Computed values

According to r2SCAN with HSE06 band edges, Ni on the Mg site in melilite-type Ba₂MgGe₂O₇ has a ZPL of the conduction-band-to-defect transition (initial charge state +1) of 3.25 eV, a lattice reorganization energy λ (e⁻ capture, initial q = +1) of 1.14 eV, an average phonon energy for electron capture in charge state +1 of 76 meV, a HR factor S, lower limit (e⁻ capture, charge state +1) of 15.0 and a luminescence peak if a centre of charge +1 captures an electron radiatively of 2.11 eV.
According to DFT-HSE06, interstitial Se in Cd4TeSe3 (P-43m) has a ZPL of the conduction-band-to-defect transition (initial charge state +1) of 1.21 eV, a lattice reorganization energy λ (e⁻ capture, initial q = +1) of 0.34 eV, an average phonon energy for electron capture in charge state +1 of 23 meV, a HR factor S, lower limit (e⁻ capture, charge state +1) of 14.8, a classical barrier height Eb for radiationless electron capture at defect charge +1 of 0.57 eV and a luminescence peak if a centre of charge +1 captures an electron radiatively of 0.87 eV.
At the DFT-HSE06 level, Y on Si's site in alpha-Si3N4 (P31c) (site 6c at 0.08 0.51 0) shows a ZPL of the conduction-band-to-defect transition (initial charge state 0) of 4.66 eV, a lattice reorganization energy λ (e⁻ capture, initial q = 0) of 1.75 eV, a luminescence peak if a centre of charge 0 captures an electron radiatively of 2.91 eV and a spectral width of the emission at T = 300 K (e⁻ capture, initial q = 0) of 0.87 eV.
At the r2SCAN with HSE06 band edges level, Cl on the O site in Li₇NbO₆ (lithium niobium oxide) (#146) (9b position, fractional coordinates 0.05, 0.35, 0.93) (remark: further charges may be stable; The perfect crystal gains by a distortion that a defect or a carrier set off in another calculation, so it is probably unstable at 0 K, and these numbers are for the undistorted form) shows a ZPL energy for hole capture by the 0 charge state of 4.38 eV, a reorganization energy for hole capture by the q = 0 defect of 1.04 eV, a mean phonon energy ħω for hole capture at q = 0 of 83 meV, a lower bound on the Huang–Rhys factor S for hole capture in charge state 0 of 12.5 and a luminescence band maximum for radiative capture of a hole by the defect with charge 0 of 3.34 eV.
At the r2SCAN with HSE06 band edges level, Mg on In's site in In3GaO6 (R-3) (remark: further charges may be stable) shows a ZPL of the conduction-band-to-defect transition (initial charge state 0) of 1.94 eV, a lattice reorganization energy λ (e⁻ capture, initial q = 0) of 1.02 eV, an average phonon energy for electron capture in charge state 0 of 49 meV, a HR factor S, lower limit (e⁻ capture, charge state 0) of 21.1, a classical barrier height Eb for radiationless electron capture at defect charge 0 of 0.21 eV and a luminescence peak if a centre of charge 0 captures an electron radiatively of 0.92 eV.
At the r2SCAN+rVV10 with HSE06 band edges level, Mg on the Sc site in ScPSe₃S (#2) (remark: further charges may be stable) shows a ZPL of the conduction-band-to-defect transition (initial charge state 0) of 1.28 eV, a lattice reorganization energy λ (e⁻ capture, initial q = 0) of 0.52 eV, an average phonon energy for electron capture in charge state 0 of 33 meV, a HR factor S, lower limit (e⁻ capture, charge state 0) of 15.8, a classical barrier height Eb for radiationless electron capture at defect charge 0 of 0.27 eV and a luminescence peak if a centre of charge 0 captures an electron radiatively of 0.75 eV.
At the r2SCAN with HSE06 band edges level, N on the O site in Pr₅Si₂O₈(SeO₃)₃F (#2) (lattice site 2i, frac. coords [0.36, 0.67, 0.09]) shows a ZPL of the conduction-band-to-defect transition (initial charge state 0) of 3.59 eV, a lattice reorganization energy λ (e⁻ capture, initial q = 0) of 0.93 eV, an average phonon energy for electron capture in charge state 0 of 51 meV, a HR factor S, lower limit (e⁻ capture, charge state 0) of 18.3, a classical barrier height Eb for radiationless electron capture at defect charge 0 of 1.89 eV and a luminescence peak if a centre of charge 0 captures an electron radiatively of 2.66 eV.
According to r2SCAN+rVV10 with HSE06 band edges, a missing Au atom in Au(SeO₃)Cl (#2) (Wyckoff site 1a, x = 0, y = 0, z = 0) (remark: further charges may be stable) has a ZPL of the conduction-band-to-defect transition (initial charge state 0) of 1.47 eV, a lattice reorganization energy λ (e⁻ capture, initial q = 0) of 0.41 eV, an average phonon energy for electron capture in charge state 0 of 55 meV, a luminescence peak if a centre of charge 0 captures an electron radiatively of 1.06 eV and a spectral width of the emission at T = 300 K (e⁻ capture, initial q = 0) of 0.40 eV.